First-principles data

| formula | space group | case | method | remark | result |
|---|---|---|---|---|---|
| orthorhombic Ca₂SrTe₃ | Immm, No. 71 | Ca-site La (LaCa), under the most favorable growth conditions for the defect | r2SCAN+rVV10 with HSE06 band edges | further charges may be stable | formation energy at the VBM for charge state +1 -1.65 eV |
| trigonal Sn₂SrSe₃ | P-3m1, No. 164 | - | PET-OMAD-S (machine-learned potential) | - | volume 27.8 A^3/atom |
| tetragonal VAg₂LiO₄ | I-4, No. 82 | - | r²SCAN | - | centroid of the Li-projected phonon DOS 422 cm⁻¹; centroid of the Ag-projected phonon DOS 68 cm⁻¹; centroid of the V-projected phonon DOS 392 cm⁻¹; centroid of the O-projected phonon DOS 412 cm⁻¹ |
| tetragonal Pt₉FeCr₂ | P4/mmm, No. 123 | - | r²SCAN | - | bulk modulus B 243 GPa |
| orthorhombic N₃Cl | Cmc2₁, No. 36 | external pressure of 2 GPa | vdW-DF | - | effective mass of electrons 1.50 m_0 |
| ScTiGe | I4/mmm | - | r²SCAN | - | d_NN(Ti–Ge) 2.74 Å; d_NN(Sc–Ge) 2.84 Å |
| tetragonal Fr₂PoBr₂Cl₄ | I4/mmm, No. 139 | - | r2SCAN+rVV10 | - | effective mass of electrons 0.60 m_0 |
| monoclinic VK₂F₆ | C2/m, No. 12 | - | r2SCAN+U | - | hull distance 0.0 meV per atom; ρ_calc 3.17 g/cm^3 |
| tetragonal Ca₂Sb | I4/mmm, No. 139 | - | HSE06 + SOC | - | intrinsic a-axis thermopower at room temperature -289 uV/K; intrinsic a-axis thermopower at 600 K -239 uV/K; intrinsic a-axis thermopower at 900 K -209 uV/K; undoped c-axis Seebeck coefficient at room temperature 346 uV/K; undoped c-axis Seebeck coefficient at 600 K 230 uV/K; undoped c-axis Seebeck coefficient at 900 K 93 uV/K |
| ScGe/ZnSe (001) interface | - | - | r2SCAN with HSE06 band edges | this method failed its lab check | Schottky barrier to the conduction band 0.85 eV; Schottky barrier to the valence band 1.44 eV |
| CuAu-ordered In₀.₅Al₀.₅As | - | - | r2SCAN+rVV10 | - | single-axis rms displacement u_rms (In, 298 K) 0.103 Å; single-axis rms displacement u_rms (Al, 298 K) 0.098 Å; single-axis rms displacement u_rms (As, 298 K) 0.094 Å |
| hexagonal InAgZr | P-6m2, No. 187 | - | r²SCAN | - | volume 20.6 A^3/atom |